Calculated properties

crystal	symmetry	system	experimental value	theory	remark	result
pyrite-type RuO2	-	-	-	mBEEF	-	mean density of states in a window of roughly ±0.4 eV centred on EF 0.499 states/eV per atom
BaInSn6	Amm2	-	-	DFT-r2SCAN	-	average Bader volume of Ba 28.7 Å^3; average Bader volume of In 27.7 Å^3; average Bader volume of Sn 31.2 Å^3
monoclinic K2PbMgCl6	P21/c	-	-	r²SCAN+rVV10	-	distance between the nearest magnesium and chlorine atoms 2.50 Å; distance between the nearest lead and chlorine atoms 2.86 Å; distance between the nearest potassium and chlorine atoms 3.09 Å
TaRuOsAl	F-43m	-	-	DFT-r2SCAN	-	Al 3p electron count per atom (filled states) 2.3; aluminum 3p band centre (filled states only, Fermi level at zero) -4.25 eV
orthorhombic CaLaRhGa	Amm2	-	-	DFT-r2SCAN	-	second-order elastic constant C44 26.5 GPa; second-order elastic constant C55 19.3 GPa; second-order elastic constant C66 31.3 GPa
tetragonal In3Sb2As	I4/mmm	+1.6% strain along [110], no Poisson relaxation	-	WC	-	mean density of states in a window of roughly ±0.2 eV centred on EF 0.593 states/eV per atom
orthorhombic NbWNi2Rh2	Imm2	-	-	DFT-PBEsol	-	lowest zone-center optical phonon frequency (negative if imaginary) -70.83 cm^-1
monoclinic Sc2GeTe4	C2/m	Sc_Ge, growth conditions most conducive to defect formation	-	r²SCAN+rVV10 with HSE06 band edges	-	midgap formation energy 0.07 eV
monoclinic CaAc2B10O19	C2	-	-	DFT-r2SCAN	-	convex hull distance ΔE_hull 0.0 meV per atom; cohesion energy 6.85 eV per atom; D_calc 4.39 g cm⁻³; formation enthalpy with spin-orbit coupling -2.940 eV per atom
tetragonal Zn3BeSe4	I-42m	-	-	DFT-r2SCAN	signs depend on the cell's orientation	second-order non-linear optical coefficient d14 -15.4 pm/V
tetragonal ScMnPd2	P4/mmm	-	-	DFT-r2SCAN	-	ε″ (interband, 3 eV) 14; ε″ (interband, 5 eV) 9.4
PrAg7O12	Im-3	+2.25% uniaxial strain along [110]	-	SevenNet-l3i5 (machine-learned potential)	-	E_strained − E_unstrained -3.379 meV per atom; uniaxial stress σ (positive in tension) -1.069 GPa
rhombohedral Na4Y3SbTe8	R-3m	-	-	r²SCAN+rVV10	-	convex hull distance ΔE_hull 3 meV per atom; cohesion energy 3.84 eV per atom; D_calc 5.00 g cm⁻³; formation enthalpy with spin-orbit coupling -1.303 eV per atom
orthorhombic BiMg2O2(PO4)	Cmcm	n-type carriers	-	HSE06+SOC	-	highest power factor normalised by the relaxation time at 300 K 11 ×10¹⁰ W/(m K² s); highest power factor normalised by the relaxation time at 600 K 21 ×10¹⁰ W/(m K² s); highest power factor normalised by the relaxation time at 900 K 27 ×10¹⁰ W/(m K² s)
Li2Ag5Cd	Pbam	-	-	DFT-r2SCAN	-	bulk modulus B 73 GPa
hexagonal Ta4ZnGaC2	P-6m2	Ge_Ga, 1 out of 4	-	DFT-PBEsol	doubtful	ΔE_sub 0.1 eV
monoclinic Ba3As2P4O16	C2/c	Sn_As, growth conditions most conducive to defect formation	-	r²SCAN with HSE06 band edges	further charges may be stable	midgap formation energy 1.23 eV
monoclinic Na2ScTiS4	P2/m	-	-	r²SCAN shifted to the HSE06 gap	-	calculated absorption onset relative to the band gap 0.24 eV; direct absorption edge (α = 10 μm⁻¹) 2.08 eV; ideal solar cell efficiency for a 0.5 μm thick absorber with direct absorption only 19.5 %
monoclinic Mn2Te3O8	C2/c	-	-	r²SCAN+U	-	net magnetic moment μ 0.0 Bohr magnetons per atom
tetragonal Fe6AlSi	P4/mmm	-	-	DFT-r2SCAN	-	second-order elastic constant C11 196 GPa; second-order elastic constant C12 150 GPa; second-order elastic constant C13 145 GPa; second-order elastic constant C33 207 GPa; second-order elastic constant C44 128 GPa; second-order elastic constant C66 133 GPa
Nb3AsP2	P-6m2	-	-	DFT-HSE06	-	calculated bandgap 0.0 eV
TiN (100)/Sb2Te3 monolayer junction	-	-	-	r²SCAN+rVV10	-	ideal work of separation (unrelaxed) 0.705 J/m^2; monolayer–substrate separation 3.065 Å; contact work function 2.823 eV; E_vac(with sheet) − E_vac(without sheet) 1.233 eV
monoclinic TiGeN2O	Cc	-	-	DFT (LDA)	-	atomic volume 15 Å³ per atom
orthorhombic SiSe2	Ibam	-	density 3.65 g/cm³	HSE06+D3	-	calculated minimum direct energy gap 2.86 eV; D_calc 3.92 g cm⁻³; energy above the convex hull of competing phases 20 meV per atom
orthorhombic HfPb	Cmcm	-	-	PET-OMat-S (machine-learned potential)	-	modulus of rigidity (Hill average) 26.95 GPa; Young's modulus (Voigt–Reuss–Hill average) 73.18 GPa; maximum phonon frequency at Γ (simulation cell) 149.0 cm^-1; Poisson's ratio from the Hill-averaged bulk and shear moduli 0.358; longitudinal sound velocity vl (polycrystalline) 3.012 km s⁻¹; transverse elastic wave velocity in the polycrystal 1.417 km s⁻¹
monoclinic Ta2GeO6	Cc	Sn_Ge, 1 out of 4	-	DFT-r2SCAN	-	lattice constant a 16.98 Å; lattice parameter b 4.862 Å; lattice parameter c 5.548 Å; ⟨d⟩ from the doped site to its 3 NNs 2.212 Å; volume change per atom 0.643 %
glassy HfAlON (32.2 at.% Hf, 5.7 at.% Al, 40.4 at.% O and 21.7 at.% N)	-	-	-	r²SCAN+rVV10	a learned potential made the glass	material density 9.166 g cm⁻³; Young's modulus of elasticity 165.968 GPa; average coordination number of the cations 5.793; bond length averaged over all bonds 2.096 Å; ΔE_form -2.913 eV per atom
cubic RhNiAl2	Fm-3m	-	-	DFT-PBEsol	-	lowest zone-center optical phonon frequency (negative if imaginary) 168.6 cm^-1
hexagonal CdTe	-	-	-	the study of doping limits (r²SCAN+rVV10, against HSE06's band edges)	-	n-type Fermi-level limit below EC -0.24 eV; p-type doping limit relative to the valence band maximum -0.37 eV; lesser of the p-type doping limit above EV and the n-type doping limit below EC -0.37 eV
tetragonal Ba2MgPd4Sb3	P-4m2	-	-	DFT-r2SCAN	-	reflection dip wavelength λ_dip 490 nm; dip reflectivity R_dip 31 %
monoclinic Na3AlCr2S6	C2/m	-	-	DFT-r2SCAN	-	absolute value of the nuclear quadrupole coupling constant of chromium 2.50 MHz; highest-frequency Cr NQR line 1.25 MHz
BaAu2SnS4	I222	at 300 K	-	r²SCAN+rVV10	-	κL ∥ a (within one 100 nm grain) 1.4 W/m·K; b-axis lattice thermal conductivity of a single 100 nm grain 0.51 W/m·K; intragrain lattice thermal conductivity along c for a grain size of 100 nm 0.93 W/m·K